Co<sub>2</sub>O<sub>6</sub>Rh [P-31m, #162] by r2SCAN meta-GGA => magnetization M 0.1 μB per atom
AcCu<sub>2</sub>Si<sub>2</sub> [I4/mmm, #139] by r²SCAN+rVV10 => magnetization M 0.0 μB per atom
lithium zinc phosphide [P4/nmm, #129] by r2SCAN meta-GGA => magnetization M 0.0 μB per atom
CaIrLi [F-43m, #216] by r2SCAN meta-GGA => magnetization M 0.0 μB per atom
MnNiO<sub>4</sub>Zn [Imma, #74] by r²SCAN+U => magnetization M 0.1 μB per atom; vs measured: MnNiO4Zn (spinel, Fd-3m): saturation moment per atom 0.124 μB
matlockite-type barium hydride chloride by r²SCAN+rVV10 => magnetization M 0.0 μB per atom
trirutile F<sub>6</sub>FeLiNi [P4<sub>2</sub>nm, #102] by DFT (PBE) => magnetization M 0.3 μB per atom
CoCuGd<sub>6</sub>Mg [Immm, #71] by r2SCAN meta-GGA => magnetization M 5.2 μB per atom
zinc aluminate spinel by r2SCAN meta-GGA => magnetization M 0.0 μB per atom
I<sub>4</sub>N<sub>3</sub>NaSr<sub>6</sub> [R-3m, #166] by r²SCAN+rVV10 => magnetization M 0.0 μB per atom
β-tin monoselenide by optB86b-vdW => magnetization M 0.0 μB per atom
BaSm2O4 [Pnma] by r2SCAN meta-GGA (remark: 4f moments left out) => magnetization M 0.0 μB per atom
Ge<sub>2</sub>OS [P2<sub>1</sub>, #4] by r²SCAN+D4 => magnetization M 0.0 μB per atom
Li<sub>2</sub>MnN<sub>2</sub> [I-4, #82] by r²SCAN+rVV10 => magnetization M 0.2 μB per atom
AgC<sub>2</sub>MnO<sub>6</sub> [P-1, #2] by r²SCAN+U => magnetization M 0.0 μB per atom
GaInPd<sub>2</sub> [P4/mmm, #123] by r2SCAN meta-GGA => magnetization M 0.0 μB per atom